Computed values

Crystal & Space group & System & Functional & Remark & Result \\
\hline
rhombohedral gallium(III) fluoride & - & holes & r2SCAN + SOC & The holes are so heavy that they may hop rather than move in bands, which the calculation assumes & Seebeck coefficient at 600 K and a carrier concentration of 1e+18 cm⁻³ 910 μV/K; Seebeck coefficient at 600 K and a carrier concentration of 1e+19 cm⁻³ 712 μV/K; Seebeck coefficient at 600 K and a carrier concentration of 1e+20 cm⁻³ 514 μV/K; Seebeck coefficient at 600 K and a carrier concentration of 1e+21 cm⁻³ 315 μV/K \\
TiCrSn2O8 & Immm & - & LDA & - & theoretical VBM–CBM gap 0.00 eV \\
SrMnGe2O6 & C2/c & - & r2SCAN+U & - & convex hull distance ΔE_hull 0.0 meV per atom; D_calc 4.87 g/cm^3 \\
CaNbPd6 & Fm-3m & (110) surface & PBEsol & - & γ_surf 1.81 J/m^2 \\